First-principles data

BKS (force field) gives α-cristobalite silicon dioxide (P43212, tetragonal) a unit-cell volume (12 atoms) of 158.1 Å³.
SevenNet-l3i5 (machine-learned potential) predicts that MgRuN2 (R3m, rhombohedral) has a conventional cell volume (hexagonal axes) of 152.4 Å³ and a number of atoms in the cell of 12.
r2SCAN+rVV10 predicts that Al4CrO5(OH)5 (Pnma, orthorhombic) has a unit cell volume of 596.0 Å³, a number of formula units Z of 4 and a volume per atom of 7.450 Å³.
rVV10 gives AlB2N3 (R32, rhombohedral) a cell volume (hexagonal axes, 36 atoms) of 391.4 Å³.
DFT-PBEsol gives CdI3 (C2, monoclinic) a unit cell volume (16 atoms) of 685.5 Å³.
DFT (r2SCAN) predicts that MnAl3 (P-3m1, trigonal) has a cell volume V (Z = 13) of 770.1 Å³ and a volume per atom of 14.81 Å³.
SG4 predicts that MoPd2 (I4/mmm, tetragonal) has a cell volume V of 87.66 Å³, a number of formula units Z of 2 and a volume per atom of 14.61 Å³.
RPBE gives Pt3Ni3P2 (P-4m2, tetragonal) a unit cell volume of 107.8 Å³ and a number of formula units Z of 1.
DFT (r2SCAN) gives indium orthoniobate (P2/c, monoclinic) a unit cell volume (12 atoms) of 145.2 Å³.
DFT (r2SCAN) predicts that Ti7TaN8 (Fm-3m) has a unit cell volume (Z = 4) of 617.0 Å³ and a volume per atom of 9.640 Å³.
DFT-PBE predicts that HfIn3N4 (Pm-3m) has a unit cell volume of 105.2 Å³, a number of formula units Z of 1 and a volume per atom of 13.15 Å³.
DFT (r2SCAN) gives La3Au3Si2 (Cmcm, orthorhombic) a volume of the conventional unit cell (Z = 4) of 792.3 Å³.
DFT (r2SCAN) predicts that Mn2GaSi (I4mm) has a unit cell volume (Z = 2) of 107.4 Å³.
PET-OMat-S (machine-learned potential) predicts that ScBiS (P4/nmm, tetragonal) has a cell volume of 144.0 Å³, a number of formula units Z of 2 and a volume per atom of 24.01 Å³.
DFT (r2SCAN) predicts that Mg2CdSeS2 (Cmc21) has a cell volume (Z = 4) of 591.1 Å³.
r2SCAN+rVV10 gives Na2SnSe3 (C2/m, monoclinic) a conventional cell volume (Z = 4) of 577.7 Å³.
r2SCAN+D4 gives Cs5F4Cl (C2/m, monoclinic) a cell volume of 593.9 Å³, a number of formula units Z of 2 and a volume per atom of 29.70 Å³.
PET-MAD-S 1.6 (machine-learned potential) gives WC-type tantalum monocarbide (P-6m2, hexagonal) a conventional cell volume of 23.11 Å³ and a number of atoms in the cell of 2.
PET-OMat-S (machine-learned potential) predicts that TaRh2Zn (I4/mmm, tetragonal) has a unit-cell volume (Z = 2) of 119.1 Å³ and a volume per atom of 14.89 Å³.
DFT-PBEsol predicts that MoPt2-type VNi2 has a unit cell volume of 65.93 Å³ and a number of formula units Z of 2.
PET-OMat-S (machine-learned potential) predicts that MgCd2O3 (P3m1, trigonal) has a volume of the conventional unit cell of 92.39 Å³ and a number of atoms in the cell of 6.
DFT-PBEsol gives MgHf2C (R-3m) a cell volume (hexagonal axes, Z = 3) of 211.7 Å³ and a volume per atom of 17.64 Å³.
DFT-PBEsol gives La2Ni4ZnTl3 (P-4m2, tetragonal) a cell volume V of 197.8 Å³ and a number of formula units Z of 1.
DFT (LDA) gives Sc2SiSe (R-3m, rhombohedral) a unit-cell volume (hexagonal axes, Z = 3) of 230.3 Å³.